Simulation summary

Calculations on Mg2TaN3 [Cmc21] with r2SCAN yield a r2SCAN phonon thermal conductivity κ_ph in the direction of best heat conduction at 300 K of 37.59 W/mK.